Simulation summary

According to DFT (PBEsol), orthorhombic PdTa$_{2}$Si$_{2}$ [Immm] has a lowest optical phonon at the zone centre (negative if imaginary) of 77.59 cm⁻¹.
At the rVV10 level, trigonal PtZrHfS$_{6}$ [P3m1] shows an energy of formation of -1.29 eV per atom.